Q: What does r²SCAN give for Ca<sub>3</sub>Ga<sub>4</sub> [Immm]?
A: The compression modulus is 39 GPa.

Q: What does r2SCAN+U shifted to the HSE06 gap give for RaNiCm<sub>2</sub>O<sub>5</sub> [Immm]?
A: The optical absorption edge at 1 μm⁻¹ (direct transitions only) is 4.14 eV, the computed absorption onset relative to the band gap is 0.41 eV, the optical absorption edge at 10 μm⁻¹ (direct transitions only) is 4.56 eV, the direct optical absorption coefficient α at λ = 589 nm is 0.00 per μm and the ideal solar cell efficiency for a 0.5 μm thick absorber with direct absorption only is 0.0 %.

Q: What does r²SCAN give for V4Ru3Pt2 [C2/m]?
A: The formation energy per atom is -0.33 eV atom⁻¹.

Task: estimate the MS-PBEl result for BaLuCuFeO<sub>5</sub> [P4mm] (+1.5% axial strain along [110] at fixed cross-section) (remark: not the ground state).
Answer: net magnetic moment μ 0.54 μB per atom

Q: What does r²SCAN give for Sc<sub>2</sub>(SeO<sub>3</sub>)<sub>3</sub> [P6<sub>3</sub>/m] (calculated at 300 K)?
A: The third- to second-order force ratio F<sub>3</sub>/F<sub>2</sub> in percent at classical thermal displacements is 16.

Q: What does r2SCAN+rVV10 give for ordered Bi<sub>2</sub>Se<sub>2.5</sub>S<sub>0.5</sub> [C2/m]?
A: The net magnetic moment μ is 0.00 μB per atom.

Q: What does r2SCAN with spin–orbit coupling give for Ra2InRuO6 [Fm-3m]?
A: The O orbital magnetic moment (spin quantization axis along c) is 0.003 μ_B and the m<sub>L</sub>(O) with spins along the a direction is 0.003 μ_B.

Task: estimate the HSE result for Y<sub>2</sub>IrCo<sub>3</sub> [R-3m].
Answer: formation energy per atom -0.48 eV atom⁻¹

Q: What does r2SCAN+rVV10 give for Ba2Al2S5 [C2/c]?
A: The energy above the convex hull is 0.0 meV per atom, the cohesive energy E<sub>c</sub> is 4.95 eV atom⁻¹ and the calculated density is 3.53 g/cc.

Q: What does r²SCAN give for Sr<sub>2</sub>Ca<sub>4</sub>As<sub>3</sub>F<sub>2</sub> [I4/mmm]?
A: The strontium 4d density of states at the Fermi energy per eV per strontium atom is 0.35, the calcium 3d density of states at the Fermi energy per eV per calcium atom is 0.53, the arsenic 4s density of states at the Fermi energy per eV per arsenic atom is 0.003, the arsenic 4p density of states at the Fermi energy per eV per arsenic atom is 0.036 and the fluorine 2p density of states at the Fermi energy per eV per fluorine atom is 0.017.

Task: estimate the r²SCAN result for Mg2PdAu5 [Pbam].
Answer: interband imaginary permittivity ε″ at 3 eV 10 and interband imaginary permittivity ε″ at 5 eV 4.7

Q: What does r²SCAN give for TlI-type AgCl?
A: The Ag-site V<sub>zz</sub> is 5.64 ×10²¹ V/m², the η<sub>Q</sub>(Ag) is 0.02, the Cl-site V<sub>zz</sub> is -4.99 ×10²¹ V/m², the η<sub>Q</sub>(Cl) is 0.18, the magnitude of e²qQ/h at the Cl site is 9.86 MHz and the highest Cl NQR frequency is 4.96 MHz.

Q: What does r2SCAN+rVV10 give for glassy Al<sub>0.5</sub>Ca<sub>0.34</sub>B<sub>0.16</sub>O<sub>0.693</sub>N<sub>0.425</sub> (remark: a learned potential made the glass)?
A: The harmonic phonon specific heat at 100 K is 0.276 J/g·K, the harmonic phonon specific heat at 150 K is 0.443 J/g·K, the harmonic phonon specific heat at 200 K is 0.579 J/g·K, the harmonic phonon specific heat at 250 K is 0.687 J/g·K, the harmonic phonon specific heat at 300 K is 0.772 J/g·K and the harmonic phonon specific heat at 400 K is 0.889 J/g·K.

Q: What does PET-OMat-S (machine-learned potential) give for TaPt<sub>2</sub>Ni [I-4m2]?
A: The compression modulus is 245 GPa.

Q: What does r²SCAN give for RaOs<sub>2</sub>O<sub>6</sub> [P-1]?
A: The decomposition energy (negative if stable) is -37 meV per atom.

Q: What does r²SCAN give for the (10-10) surface plane of Ca<sub>4</sub>In<sub>3</sub> [R-3] (slab thickness = 8.3 Å)?
A: The specific surface energy is 0.69 J m⁻².

Q: What does rev-vdW-DF2 give for Cd<sub>4</sub>Sn<sub>3</sub>S<sub>7</sub> [Imm2] (using the Pb<sub>4</sub>Sn<sub>3</sub>S<sub>7</sub> cell parameters) (remark: doubtful: a control may not isolate what it is meant to, or may not be quite as described)?
A: The computed direct gap E<sub>g</sub>,dir is 0.932 eV.

Task: estimate the r²SCAN result for Ce<sub>2</sub>Zn<sub>5</sub>Sn [Cmcm].
Answer: ħω_p 2.38 eV, rms Fermi velocity ⟨v_F²⟩^(1/2) 2.79 ×10⁵ m/s, electrical resistivity times electron MFP 29.0 ×10⁻¹⁶ Ω m², minimum plasma frequency 1.50 eV, highest plasma frequency ω<sub>p</sub> in any direction 3.26 eV and ρ × λ (best axis) 16.8 ×10⁻¹⁶ Ω m²

Q: What does r²SCAN give for Y<sub>3</sub>GaN<sub>2</sub> [P6<sub>3</sub>/mmc]?
A: The calculated density is 5.59 g/cc, the decomposition energy (negative if stable) is 117 meV per atom, the cohesive energy E<sub>c</sub> is 5.57 eV atom⁻¹ and the DOS at E<sub>F</sub> is 0.33 per eV per atom.

Q: What does r2SCAN+rVV10 give for Y<sub>6</sub>Ge<sub>2</sub>SiSe<sub>3</sub> [C2/m]?
A: The interband imaginary permittivity ε″ at 3 eV is 8.1 and the interband imaginary permittivity ε″ at 5 eV is 7.3.

Q: What does HSE give for AgIrO<sub>4</sub> [P-1]?
A: The magnitude of the largest Ir magnetic moment within atomic spheres is 0.42 μ_B and the magnitude of the largest O magnetic moment within atomic spheres is 0.38 μ_B.

Task: estimate the GGA-PBEsol result for Cs<sub>3</sub>TlF<sub>4</sub> [R3m].
Answer: hole effective mass m<sub>h</sub>* harmonically averaged over directions 1.186 m0, modulus of rigidity (Hill average) 8.66 GPa, aggregate Young's modulus Y (VRH) 22.84 GPa, C11 33.66 GPa and C12 16.27 GPa

Q: What does r²SCAN give for LaY<sub>2</sub>PdPt<sub>2</sub>Sn<sub>3</sub> [Amm2]?
A: The La 5d orbital occupancy per atom is 2.3, the barycentre of the filled part of the La 5d band referenced to the Fermi energy is -2.78 eV, the La 4f orbital occupancy per atom is 0.2, the barycentre of the filled part of the La 4f band referenced to the Fermi energy is -2.20 eV, the Y 4d orbital occupancy per atom is 2.0 and the barycentre of the filled part of the Y 4d band referenced to the Fermi energy is -2.75 eV.

Q: What does PBEsol+DMFT give for ordered W<sub>0.5</sub>Mo<sub>0.5</sub>Si<sub>2</sub>C<sub>3</sub> [P3m1]?
A: The long-time d-shell moment in the paramagnet (maximum over sites) is 0.161 μ_B, the max. d-shell μ<sub>inst</sub> is 1.750 μ_B and the QP mass enhancement is 1.060.